1. orthorhombic CsNaTiO3 in Cmcm, #63, vacancy on the O sublattice, 8e (0.29, 0, 0): DD-RSH-CAM (remark: further charges may be stable) (2+/+) defect level above the top of the valence band 4.55 eV, (2+/+) defect level below the bottom of the conduction band 2.64 eV, (+/0) defect level above the top of the valence band 4.98 eV, (+/0) defect level below the bottom of the conduction band 2.22 eV
2. KCeBr4 in C2/m: r²SCAN+rVV10 shifted to the HSE06 gap RI at 589 nm (vibration direction 12° from a) 1.64, refractive index n along [010] at λ = 589 nm 1.68, principal refractive index at 589 nm (axis inclined 26° to c) 1.70
3. tetragonal ThRu2Si2 in I4/mmm, #139: r²SCAN ρ × λ (worst axis) 20.2 ×10⁻¹⁶ Ω m²
4. VO2(R), (110) slab, slab thickness = 6.4 Å: r²SCAN DOS near EF (about ±0.2 eV) 0.158 states/eV per atom, spin polarization near EF 100 %, maximum local spin moment 0.905 μ_B
5. orthorhombic AgCoPaO4 in Imma, #74: HSE computed bandgap 3.23 eV
6. orthorhombic ZnMnAlS4 in Imma, #74: r²SCAN Zn a-axis RMS displacement at 298 K 0.102 Å, b-axis RMS displacement of Zn at 298 K 0.094 Å, root mean square atomic displacement (Zn, ∥ c, 298 K) 0.095 Å, Mn a-axis RMS displacement at 298 K 0.090 Å, b-axis RMS displacement of Mn at 298 K 0.093 Å, root mean square atomic displacement (Mn, ∥ c, 298 K) 0.082 Å
7. tetragonal Hf3Ru2Ni in P4/mmm, #123: r²SCAN volume per atom 16.5 Å³/atom
8. monoclinic NiMn2O6 in C2/m, #12: r²SCAN+U+rVV10 rigidity modulus 52.1 GPa, Young's modulus E 128 GPa, transverse contraction ratio 0.23, volumetric mass density 4.79 g/cm^3, bulk modulus B 44.6 GPa, A^U 13